Computed values

Calculations on Ba2PI (R-3m) with r2SCAN+rVV10 yield an elastic constant C11 of 53.8 GPa, an elastic constant C12 of 16.8 GPa, an elastic constant C13 of 20.5 GPa, an elastic constant C33 of 43.5 GPa, an elastic constant C44 of 19.7 GPa and an elastic constant C14 of 7.8 GPa.

Calculations on BiNiIn2O6 (No. 146) with r2SCAN+U yield an elastic constant C15 of 6.5 GPa.

Calculations on Sr2PtGe (P21/m) with DFT-r2SCAN yield an elastic constant C44 of 8.3 GPa, an elastic constant C55 of 21.6 GPa, an elastic constant C66 of 14.2 GPa, an elastic constant C15 of 0.4 GPa, an elastic constant C25 of -8.3 GPa and an elastic constant C35 of -4.0 GPa.

Calculations on Mo2Ni3Pt4 (No. 12) with DFT-r2SCAN yield an elastic constant C44 of 154 GPa, an elastic constant C55 of 97.2 GPa, an elastic constant C66 of 158 GPa, an elastic constant C15 of 20.7 GPa, an elastic constant C25 of 6.2 GPa and an elastic constant C35 of -51.2 GPa.

Calculations on HfNiGe (F-43m) with DFT-r2SCAN yield an elastic constant C11 of 275 GPa, an elastic constant C12 of 98.3 GPa and an elastic constant C44 of 96.2 GPa.

Calculations on C8H3BrO4Zn (No. 14) with r2SCAN+rVV10 yield an elastic constant C46 of 5.3 GPa.

With r2SCAN+rVV10, we obtain for Nb2PdSe2S4 (No. 12) an elastic constant C46 of -2.3 GPa.

Calculations on RuIrTe4 (No. 10) with DFT-r2SCAN yield an elastic constant C11 of 160 GPa, an elastic constant C12 of 88.1 GPa, an elastic constant C13 of 75.9 GPa, an elastic constant C22 of 200 GPa, an elastic constant C23 of 62.1 GPa and an elastic constant C33 of 216 GPa.

Calculations on Y6Co2Zn (No. 71) with DFT-r2SCAN yield an elastic constant C44 of 29.1 GPa, an elastic constant C55 of 32.2 GPa and an elastic constant C66 of 28.1 GPa.

With DFT-r2SCAN, we obtain for Ca3Ag (Cmcm) an elastic constant C11 of 33.9 GPa, an elastic constant C12 of 21.4 GPa, an elastic constant C13 of 21.0 GPa, an elastic constant C22 of 34.2 GPa, an elastic constant C23 of 15.4 GPa and an elastic constant C33 of 32.3 GPa.

Calculations on Tl2Fe2Cl7 (No. 8) with r2SCAN+U+rVV10 yield an elastic constant C46 of 2.2 GPa.

With DFT-r2SCAN, we obtain for Ti2Pd3Sn (P-3m1) an elastic constant C11 of 230 GPa, an elastic constant C12 of 140 GPa, an elastic constant C13 of 106 GPa, an elastic constant C33 of 210 GPa, an elastic constant C44 of 16.6 GPa and an elastic constant C14 of 22.3 GPa.

Calculations on Ca2MgScSe4 (No. 10) with DFT-r2SCAN yield an elastic constant C11 of 116 GPa, an elastic constant C12 of 34.0 GPa, an elastic constant C13 of 39.7 GPa, an elastic constant C22 of 114 GPa, an elastic constant C23 of 40.6 GPa and an elastic constant C33 of 107 GPa.

With DFT-r2SCAN, we obtain for Rb2Na4P6O18·6H2O (No. 2) an elastic constant C24 of 2.4 GPa, an elastic constant C25 of -3.1 GPa, an elastic constant C26 of -0.1 GPa, an elastic constant C34 of -1.8 GPa, an elastic constant C35 of -2.8 GPa and an elastic constant C36 of -4.7 GPa.

Calculations on 2,3-dihydroxysuccinic acid (No. 4) with r2SCAN+rVV10 yield an elastic constant C46 of -0.1 GPa.

With DFT-r2SCAN, we obtain for MnFeSi2 (Fm-3m) an elastic constant C11 of 441 GPa, an elastic constant C12 of 172 GPa and an elastic constant C44 of 135 GPa.

Calculations on Y4Ni2Ag5 (No. 10) with DFT-r2SCAN yield an elastic constant C46 of 1.5 GPa.

Calculations on CuAu9In2 (No. 123) with DFT-r2SCAN yield an elastic constant C11 of 148 GPa, an elastic constant C12 of 130 GPa, an elastic constant C13 of 129 GPa, an elastic constant C33 of 145 GPa, an elastic constant C44 of 17.9 GPa and an elastic constant C66 of 16.4 GPa.

With DFT-r2SCAN, we obtain for Sc4ZrPd5 (No. 123) an elastic constant C11 of 163 GPa, an elastic constant C12 of 105 GPa, an elastic constant C13 of 105 GPa, an elastic constant C33 of 169 GPa, an elastic constant C44 of 42.1 GPa and an elastic constant C66 of 43.6 GPa.

With r2SCAN+rVV10, we obtain for VAsTe4 (C2/m) an elastic constant C11 of 28.7 GPa, an elastic constant C12 of 19.6 GPa, an elastic constant C13 of 18.3 GPa, an elastic constant C22 of 74.4 GPa, an elastic constant C23 of 23.9 GPa and an elastic constant C33 of 102 GPa.

Calculations on α-eucryptite (LiAlSiO4) with DFT-r2SCAN yield an elastic constant C15 of 1.4 GPa.

With r2SCAN+rVV10, we obtain for Zn(H2SO4)2(HSO4)2 (No. 14) an elastic constant C46 of -5.0 GPa.

With DFT-r2SCAN, we obtain for CaLaPd2In4 (No. 38) an elastic constant C11 of 98.8 GPa, an elastic constant C12 of 69.6 GPa, an elastic constant C13 of 50.0 GPa, an elastic constant C22 of 121 GPa, an elastic constant C23 of 51.8 GPa and an elastic constant C33 of 96.9 GPa.

Calculations on MgCo5MnO12 (P1) with r2SCAN+U+rVV10 yield an elastic constant C44 of 19.8 GPa, an elastic constant C55 of 20.9 GPa, an elastic constant C66 of 129 GPa, an elastic constant C14 of -0.1 GPa, an elastic constant C15 of -3.0 GPa and an elastic constant C16 of -0.5 GPa.

Calculations on Ca4Ti4GeSi3O20 (P1) with DFT-r2SCAN yield an elastic constant C24 of 1.7 GPa, an elastic constant C25 of 0.6 GPa, an elastic constant C26 of -4.8 GPa, an elastic constant C34 of 0.3 GPa, an elastic constant C35 of 0.3 GPa and an elastic constant C36 of 10.6 GPa.

Calculations on ScHfCoSi2 (C2/m) with DFT-r2SCAN yield an elastic constant C46 of 1.9 GPa.

With DFT-r2SCAN, we obtain for Ba2Zn2B6O13 (No. 2) an elastic constant C24 of -15.8 GPa, an elastic constant C25 of 3.7 GPa, an elastic constant C26 of 8.1 GPa, an elastic constant C34 of 2.8 GPa, an elastic constant C35 of 15.9 GPa and an elastic constant C36 of 0.4 GPa.

With DFT-r2SCAN, we obtain for Mg3Pd3In2 (No. 71) (remark: elastically unstable) an elastic constant C44 of 35.8 GPa, an elastic constant C55 of -1.7 GPa and an elastic constant C66 of 35.0 GPa.

With DFT-r2SCAN, we obtain for MgCuZn11 (No. 12) an elastic constant C44 of 33.9 GPa, an elastic constant C55 of 20.2 GPa, an elastic constant C66 of 13.1 GPa, an elastic constant C15 of -4.8 GPa, an elastic constant C25 of -1.2 GPa and an elastic constant C35 of 4.2 GPa.

With DFT-r2SCAN, we obtain for MgTi2S4 (C2/m) an elastic constant C46 of -3.2 GPa.

With r2SCAN+U and HSE06, we obtain for Ni2GaSbO6 (R3) an elastic constant C15 of 11.3 GPa.

With DFT-r2SCAN, we obtain for Ba2Zn2Ga (No. 12) an elastic constant C44 of 10.8 GPa, an elastic constant C55 of 8.4 GPa, an elastic constant C66 of 10.4 GPa, an elastic constant C15 of 5.3 GPa, an elastic constant C25 of -3.8 GPa and an elastic constant C35 of 3.9 GPa.